Calculated properties

Compound, Symmetry, Theory, Result
VMgLi2F6, R3, r²SCAN+U, volume of the unit cell (hexagonal axes) 311.1 Å³; number of formula units Z 3
As4SO7, P-1, r²SCAN+D3(BJ), volume of the unit cell 389.6 Å³; number of atoms in the cell 24; volume per atom 16.24 Å³
PbSn3Te4, Pm-3m, GGA-PBEsol, volume of the unit cell (Z = 1) 252.8 Å³
Sn3AlNb5, Cmcm, r²SCAN, volume of the unit cell 682.9 Å³; number of atoms in the cell 36
Mn4Er3Si4, Immm, GGA-PBE, volume of the unit cell 365.4 Å³; number of atoms in the cell 22
Eu2Ir3Al9, Cmcm, PBE+U, volume of the unit cell (56 atoms) 983.4 Å³
Dy4TiS6, C2/m, r²SCAN, volume of the unit cell (22 atoms) 480.0 Å³
NiTiSi2, Pmn2_1, GGA-PBE, volume of the unit cell (8 atoms) 104.9 Å³
In2Na2SiS6, Cc, GGA-PBE, volume of the unit cell (44 atoms) 1152 Å³
C20H16Cd2N10O16, P-1, r²SCAN+rVV10, volume of the unit cell (64 atoms) 621.4 Å³; volume per atom 9.710 Å³
Ir3Cr, R-3m, MACE-MPA-0 (machine-learned potential), "volume of the unit cell (hexagonal axes, 12 atoms) 168.1 Å³"
B22C7, P1, r²SCAN, volume of the unit cell (Z = 1) 204.2 Å³; volume per atom 7.040 Å³
AlIn2As3, I-4m2, r²SCAN, volume of the unit cell (12 atoms) 317.5 Å³
Hg3CdS3Te, P3m1, r²SCAN, volume of the unit cell (8 atoms) 225.9 Å³
AlGa2AsP2, C222_1, r²SCAN, volume of the unit cell (24 atoms) 507.0 Å³
BaSr7Ti8O24, Pm-3m, r²SCAN, volume of the unit cell (40 atoms) 481.2 Å³
TaLaCa2O6, C2/m, r²SCAN, volume of the unit cell (Z = 2) 285.8 Å³; volume per atom 14.29 Å³
BaYAuTeSe2, C2/m, r²SCAN+rVV10, volume of the unit cell (24 atoms) 694.3 Å³
Zn2Au7, P-31m, GGA-PBEsol, volume of the unit cell (9 atoms) 147.9 Å³
Zn4HgSr, P-6m2, r²SCAN, volume of the unit cell 118.7 Å³; number of atoms in the cell 6; volume per atom 19.78 Å³
Co2La3Ge4, C2/m, r²SCAN, volume of the unit cell 403.4 Å³; number of atoms in the cell 18
MoTiSi4, F222, PET-OMAD-S (machine-learned potential), volume of the unit cell 323.8 Å³; number of formula units Z 4
Al4SbAs3, Pmm2, PBE+D3(BJ), volume of the unit cell (8 atoms) 194.4 Å³; volume per atom 24.30 Å³
B2 GaIr, -, GGA-PBEsol, volume of the unit cell 27.59 Å³; number of atoms in the cell 2; volume per atom 13.79 Å³